compound & space group & case & theory & remark & result & experiment \\
\hline
C$_{26}$H$_{34}$I$_{2}$N$_{6}$Ni & P$\bar{1}$, No. 2 & - & r²SCAN+rVV10 & - & volume 10 Å^3/atom & - \\
Ga$_{2}$SSe$_{2}$ & Imm2, No. 44 & - & PET-OMAD-S (machine-learned potential) & - & Hill shear modulus 20.02 GPa; VRH-averaged elastic modulus E 49.18 GPa; VRH Poisson's ratio 0.228; longitudinal sound speed in the polycrystalline material 3.493 km/s; polycrystalline shear wave velocity 2.073 km/s; Debye temperature from elastic wave velocities 238.7 K & - \\
ordered In$_{0.5}$Ga$_{0.5}$N & I$\bar{4}$2d, No. 122 & In-site vacancy (V$_\text{In}$) & HSE06 & further charges may be stable & trap level E$_{t}$ − E$_{v}$ (2+/3+) 1.03 eV; trap depth E$_{c}$ − E$_{t}$ (2+/3+) 0.47 eV & - \\
melt-quenched amorphous Ta-Ge-O (cation ratio Ta:Ge = 95:5) & - & - & r²SCAN+rVV10 & a learned potential made the glass; this method failed its lab check; its conductivities tend to be low & κ$_{AF}$(100 K) 0.349 W m⁻¹ K⁻¹; κ$_{AF}$(150 K) 0.462 W m⁻¹ K⁻¹; κ$_{AF}$(200 K) 0.542 W m⁻¹ K⁻¹; κ$_{AF}$(250 K) 0.600 W m⁻¹ K⁻¹; κ$_{AF}$(400 K) 0.702 W m⁻¹ K⁻¹; κ$_{AF}$(500 K) 0.738 W m⁻¹ K⁻¹ & - \\
BaPdRhO6 & P312 & - & r²SCAN & - & total magnetic moment per atom 0.0 μB/atom & - \\
O$_{6}$PbSrTi$_{2}$ & Amm2, No. 38 & - & r²SCAN & - & volume 12 Å^3/atom & - \\
MgTi2O2(PO4)2 & P21/c & Mg on Ti's site & r²SCAN with HSE06 band edges & - & luminescence band width at 300 K for capture of an electron by the defect with charge -1 0.87 eV & - \\
IInPbSe & R3m, No. 160 & - & r²SCAN+rVV10 & - & Se-site V$_{zz}$ -3.86 ×10²¹ V/m²; (V$_{xx}$ − V$_{yy}$)/V$_{zz}$ at the Se site 0.00; I-site V$_{zz}$ 13.7 ×10²¹ V/m²; (V$_{xx}$ − V$_{yy}$)/V$_{zz}$ at the I site 0.00; absolute value of eQV_zz/h at the iodine nucleus 229 MHz; highest I NQR frequency 68.6 MHz & - \\
Ge$_{2}$N$_{8}$Si$_{3}$Zr & Cc, No. 9 & - & GW (G₀W₀@PBEsol) & - & computed energy gap 4.4 eV & - \\
AgBaGe & Imm2, No. 44 & - & r²SCAN & - & absorptive part ε$_{2}$ of the interband dielectric function averaged from 800 to 2500 nm 12 & - \\
BiHInRb & R3m, No. 160 & - & r²SCAN & - & a-axis lattice constant 4.710 Å; c-axis length 20.22 Å; density ρ 5.260 g/cm³; mean nearest-neighbor separation 2.382 Å & - \\
LaO$_{9}$Ta$_{3}$ & C2/m, No. 12 & - & r²SCAN & - & average volume of lanthanum atoms by Bader partitioning 17.0 Å3; average volume of tantalum atoms by Bader partitioning 9.1 Å3; average volume of oxygen atoms by Bader partitioning 14.8 Å3 & - \\
Al$_{7}$Co$_{2}$Mn$_{2}$ & C2/m, No. 12 & ε$_{biax}$ = +1% in the (001) plane & GGA-PBEsol & - & volume 13 Å^3/atom & - \\
Cr$_{3}$O$_{8}$Sr$_{2}$ & P$\bar{1}$, No. 2 & - & r²SCAN+U and HSE06 & - & frequency of the most intense IR-active phonon 372 cm^-1; IR intensity of the most intense mode 1612 km/mol; infrared intensity sum 12119 km/mol; maximum polar-mode LO frequency ω$_{LO}$ 767 cm^-1 & - \\
Ca2Mo3O8 & P-1 & - & r²SCAN+U & - & E_above_hull 46 meV per atom; density ρ 4.72 g/cm³ & - \\
Sr3Ni6As2P4 & Immm & - & r²SCAN & - & density of states at the Fermi energy 0.60 per eV per atom & - \\
HfK$_{2}$O$_{4}$Zn & I$\bar{4}$, No. 82 & - & r²SCAN & - & average volume of potassium atoms by Bader partitioning 19.8 Å3; average volume of zinc atoms by Bader partitioning 11.5 Å3; average volume of hafnium atoms by Bader partitioning 12.9 Å3; average volume of oxygen atoms by Bader partitioning 18.0 Å3 & - \\
O$_{4}$RuSb & I4$_{1}$md, No. 109 & - & HSE06 & - & computed E$_{g}$ (direct) 1.92 eV & - \\
Pt3Si2 & R-3m & - & r²SCAN & - & lowest optical-branch frequency at the BZ center (negative for an imaginary mode) -111.3 cm^-1 & - \\
GaH$_{8}$LiN$_{4}$ & P2$_{1}$, No. 4 & - & r²SCAN and r²SCAN+rVV10 & signs depend on the cell's orientation & ionic contribution to the electro-optic coefficient r$_{22}$ -0.98 pm/V; ionic contribution to the electro-optic coefficient r$_{61}$ -0.52 pm/V; ionic contribution to the electro-optic coefficient r$_{52}$ 0.56 pm/V; ionic contribution to the electro-optic coefficient r$_{32}$ -0.29 pm/V; ionic contribution to the electro-optic coefficient r$_{43}$ 0.19 pm/V; ionic contribution to the electro-optic coefficient r$_{41}$ 0.16 pm/V & - \\
KIn2TiBr6 & P-1 & - & r²SCAN+U+rVV10 & - & K 3p orbital occupancy per atom 6.0; occupied K 3p band center relative to the valence band maximum -13.40 eV; In 5s orbital occupancy per atom 1.9; occupied In 5s band center relative to the valence band maximum -2.67 eV; In 5p orbital occupancy per atom 0.8; Ti 3d orbital occupancy per atom 2.4 & - \\
Bi$_{2}$IO$_{4}$Sm & P4/mmm, No. 123 & electron carriers & HSE06 & - & peak thermoelectric power factor per relaxation time at 300 K 2.3 ×10¹⁰ W/(m K² s); peak thermoelectric power factor per relaxation time at 600 K 6.3 ×10¹⁰ W/(m K² s); peak thermoelectric power factor per relaxation time at 900 K 11 ×10¹⁰ W/(m K² s) & - \\
CuB2O4 & I-42d & - & r²SCAN & - & E_above_hull 0.0 meV per atom; E$_{coh}$ 6.04 eV atom⁻¹; density ρ 4.01 g/cm³ & density 3.859 g/cm³ (tetragonal) \\
Ca$_{2}$P$_{3}$Zn$_{2}$ & C2/m, No. 12 & at T = 300 K & r²SCAN & - & upper cut-off frequency enclosing 50% of the integrated spectral thermal conductivity κ(ω) 55 cm^-1; upper cut-off frequency enclosing 90% of the integrated spectral thermal conductivity κ(ω) 158 cm^-1 & - \\
Pd$_{13}$Se$_{2}$ & P$\bar{1}$, No. 2 & - & r²SCAN & - & density ρ 11.04 g/cm³; energy above the lowest-energy combination of other phases 39 meV per atom; E$_{coh}$ 3.97 eV atom⁻¹; DOS at the Fermi level 0.81 per eV per atom & - \\
F$_{7}$O$_{5}$V$_{4}$ & P1, No. 1 & - & r²SCAN+U shifted to the HSE06 gap & - & refractive index n for 589 nm light polarised at 38° to the c axis 1.91; refractive index n for 589 nm light polarised at 55° to the c axis 2.17; n(589 nm) at 17° from the a axis 2.23 & - \\
GeLa$_{2}$NiPt$_{6}$ & C2/m, No. 12 & - & r²SCAN & - & E$_{form}$ -0.8 eV atom⁻¹ & - \\
EuH$_{4}$Mg & Cmc2$_{1}$, No. 36 & - & r²SCAN & - & average second-order on-site IFC of Eu atoms 95 N/m; average second-order on-site IFC of Mg atoms 126 N/m; average second-order on-site IFC of H atoms 55 N/m & - \\
ordered Sr$_{0.5}$Ca$_{0.5}$ZnF$_{4}$ & I$\bar{4}$, No. 82 & - & r²SCAN & - & bulk modulus B$_{0}$ 72 GPa & - \\
ZnSnSb$_{0.5}$As$_{1.5}$ & I$\bar{4}$2d, No. 122 & disordered solid solution & HSE06 & - & computed electronic band gap E$_{g}$ with SOC included 0.44 eV; computed E$_{g}$ bowing factor 0.79 eV & - \\
AlRhRuZr & F$\bar{4}$3m, No. 216 & - & r²SCAN & - & bulk modulus B$_{0}$ 205 GPa & - \\
Al$_{3}$GeLa$_{2}$Zn$_{4}$ & P$\bar{4}$m2, No. 115 & - & r²SCAN & - & absorptive part of the interband relative permittivity at 0.5 eV 99; absorptive part of the interband relative permittivity at 0.75 eV 52; absorptive part of the interband relative permittivity at 1 eV 31; absorptive part of the interband relative permittivity at 1.25 eV 29; absorptive part of the interband relative permittivity at 1.5 eV 28; absorptive part of the interband relative permittivity at 2 eV 28 & - \\